SO3 (P21/c) by HSE06+BSE → Eb^exc of the direct-exciton ground state 2.233 eV, lowest dipole-allowed exciton energy 5.807 eV, strong-absorption onset (α = 10 μm⁻¹) 5.663 eV, optical reflectivity at a wavelength of 589 nm 6.724 %, RI at 589 nm 1.700
cubic LaInF6 (Fm-3m) by HSE06+BSE (remark: doubtful) → Eb^exc of the direct-exciton ground state 2.410 eV, lowest dipole-allowed exciton energy 6.142 eV, n_BSE(589 nm) 1.483
monoclinic SiO2 (silicon dioxide) (P21/c) by HSE06+BSE → Eb^exc of the direct-exciton ground state 1.255 eV, n_BSE(589 nm) 1.551 [experimental value: SiO2 (amorphous): refractive index = 1.458 (visible); SiO2 (α-quartz, P3121): exciton binding energy = 0.6 eV (single crystal, approximate, absorption edge minus first exciton peak)]
SrMg2P2O8 (R-3) by HSE06+BSE → Eb^exc of the direct-exciton ground state 0.934 eV, n_BSE(589 nm) 1.692
hexagonal TlF (thallous fluoride) (P63/mmc) by HSE06+BSE → Eb^exc of the direct-exciton ground state 0.628 eV, lowest dipole-allowed exciton energy 3.309 eV, n_BSE(589 nm) 2.271 [experimental value: TlF (Pbcm): refractive index = 2.055 (at 589 nm)]
rhombohedral Li2ScO6Cl (R-3) by G0W0+BSE → Eb^exc of the direct-exciton ground state 1.398 eV, n_BSE(589 nm) 1.973
rhombohedral InSbF6 (R-3), at the lattice parameters of InAsF6 by HSE06+BSE → Eb^exc of the direct-exciton ground state 1.190 eV, lowest dipole-allowed exciton energy 3.289 eV, n_BSE(589 nm) 1.896
monoclinic BaLaI5 (C2/c) by evGW+BSE (remark: doubtful) → Eb^exc of the direct-exciton ground state 0.681 eV, n_BSE(589 nm) 2.143
monoclinic ordered Si0.5Ge0.5O2 (Cc), under biaxial strain of +0.8% in the (001) plane by HSE06+BSE → Eb^exc of the direct-exciton ground state 1.390 eV, n_BSE(589 nm) 1.613
beta-YDS (C2/m) by HSE06+BSE → Eb^exc of the direct-exciton ground state 0.860 eV, n_BSE(589 nm) 1.801 [experimental value: Y2Si2O7 (phase not stated): refractive index = 1.738 (at 589 nm, middle principal value)]
Rb2MgI4 (I4/mmm) by HSE06+BSE → Eb^exc of the direct-exciton ground state 0.827 eV, lowest dipole-allowed exciton energy 3.012 eV, n_BSE(589 nm) 2.071
monoclinic C6H18Si2Te (C2/c) by HSE06+BSE → Eb^exc of the direct-exciton ground state 1.899 eV, lowest dipole-allowed exciton energy 4.111 eV, n_BSE(589 nm) 1.832
monoclinic MgGaF5 (C2/c), under biaxial strain of -1.2% in the (100) plane by G0W0+BSE → Eb^exc of the direct-exciton ground state 1.946 eV, lowest dipole-allowed exciton energy 9.070 eV, n_BSE(589 nm) 1.408
tetragonal Cs2ThBr5I (I4mm) by HSE06+BSE (remark: doubtful) → Eb^exc of the direct-exciton ground state 1.382 eV, lowest dipole-allowed exciton energy 3.545 eV, n_BSE(589 nm) 1.984
tetragonal LaVO4 (I41/amd), +2% uniaxial strain along [100] by HSE06+BSE (remark: doubtful) → Eb^exc of the direct-exciton ground state 1.129 eV, lowest dipole-allowed exciton energy 3.931 eV, n_BSE(589 nm) 2.104
double perovskite Ba2MgUO6, +3% (111) biaxial strain, out-of-plane dimension fixed by HSE06+BSE (remark: doubtful) → Eb^exc of the direct-exciton ground state 1.633 eV